First-principles data

Within r2SCAN + spin-orbit coupling, holes in rhombohedral H6O12P3Sc in R3c (remark: The holes are so heavy that they may hop rather than move in bands, which the calculation assumes) is found to have a maximum PF/τ at room temperature of 4.5 ×10¹⁰ W/(m K² s), a maximum PF/τ at 600 K of 4.7 ×10¹⁰ W/(m K² s) and a maximum PF/τ at 900 K of 4.6 ×10¹⁰ W/(m K² s). Within r2SCAN + spin-orbit coupling, free carriers (electrons) in orthorhombic AlAs2Na3 in Ibam is found to have a (S²σ/τ)_max at room temperature subject to abs(S) ≥ 100 μV/K of 1.9 ×10¹⁰ W/(m K² s) and a (S²σ/τ)_max at T = 600 K subject to abs(S) ≥ 100 μV/K of 19 ×10¹⁰ W/(m K² s). Within HSE06 + spin-orbit coupling, holes in rhombohedral O12S3TiZn in R3c (remark: The holes are so heavy that they may hop rather than move in bands, which the calculation assumes) is found to have a maximum PF/τ at room temperature of 5.2 ×10¹⁰ W/(m K² s), a maximum PF/τ at 600 K of 5.8 ×10¹⁰ W/(m K² s) and a maximum PF/τ at 900 K of 5.6 ×10¹⁰ W/(m K² s). Free carriers (electrons) in rhombohedral B6Ba6O18SrZr in R-3 was studied in r2SCAN + spin-orbit coupling (remark: The electrons are so heavy that they may hop rather than move in bands, which the calculation assumes), where its maximum PF/τ at room temperature equals 1.8 ×10¹⁰ W/(m K² s), its maximum PF/τ at 600 K equals 1.4 ×10¹⁰ W/(m K² s) and its maximum PF/τ at 900 K equals 1.1 ×10¹⁰ W/(m K² s). Free carriers (electrons) in tetragonal AlBCu2S4 in I-4 was studied in r2SCAN + spin-orbit coupling, where its (S²σ/τ)_max at room temperature subject to abs(S) ≥ 100 μV/K equals 3.0 ×10¹⁰ W/(m K² s) and its (S²σ/τ)_max at T = 600 K subject to abs(S) ≥ 100 μV/K equals 29 ×10¹⁰ W/(m K² s). Within r2SCAN + spin-orbit coupling, free carriers (electrons) in wurtzstannite Cu2Se4SiZn is found to have a maximum PF/τ at room temperature of 3.3 ×10¹⁰ W/(m K² s), a maximum PF/τ at 600 K of 13 ×10¹⁰ W/(m K² s) and a maximum PF/τ at 900 K of 29 ×10¹⁰ W/(m K² s). Free carriers (electrons) in cubic Ni3Sb4Zr3 in I-43d was studied in r2SCAN + spin-orbit coupling (remark: The undoped crystal's own electrons and holes change the coefficient by 10 μV/K or more up to 10¹⁹ per cm³ at 600 K and up to 10¹⁹ at 900 K, and the second set's often at heavier doping and lower temperature too. Those values hang on the gap, and on giving electrons and holes the same relaxation time. HSE06 gives these bands a gap of 0.55 eV), where its maximum PF/τ at room temperature equals 5.4 ×10¹⁰ W/(m K² s), its maximum PF/τ at 600 K equals 13 ×10¹⁰ W/(m K² s) and its maximum PF/τ at 900 K equals 21 ×10¹⁰ W/(m K² s). Free carriers (electrons) in rhombohedral Li8O6Sn in R-3 was studied in r2SCAN + spin-orbit coupling, where its maximum PF/τ at room temperature equals 3.2 ×10¹⁰ W/(m K² s), its maximum PF/τ at 600 K equals 8.9 ×10¹⁰ W/(m K² s) and its maximum PF/τ at 900 K equals 16 ×10¹⁰ W/(m K² s).